| formula | space group | theory | convex hull distance ΔE$_{hull}$ [meV/atom] | crystal binding energy relative to isolated atoms [eV atom⁻¹] | electronic density of states at the Fermi level N(E$_{F}$) [per eV per atom] | bare electronic specific heat coefficient γ [mJ/(mol K²)] | theoretical density [g/cm³] | formation energy E$_{f}$ calculated with spin–orbit coupling (SOC) [eV atom⁻¹] |
|---|---|---|---|---|---|---|---|---|
| TaCrSi | Pnma | r²SCAN | 0.0 | 5.82 | 0.22 | 1.59 | 10.03 | -0.453 |